Computed values

Within PBEsol+DMFT at 600 K with a fixed double counting, full-Heusler TiFe<sub>2</sub>Sb (double counting: fixed, bands: pbesol, kelvin: 600) is found to have a magnetic ions' share of the states at the poorer edge of the gap by DMFT, taken as 0 if there is no gap or a wide band sets it of 0.00 %.
RuMn<sub>2</sub>P [P4/mmm, No. 123] (double counting: fixed, kelvin: 600) was studied in r²SCAN+DMFT at 600 K with a fixed double counting, where its magnetic ions' share of the states at the poorer edge of the gap by DMFT, taken as 0 if there is no gap or a wide band sets it equals 0.00 %.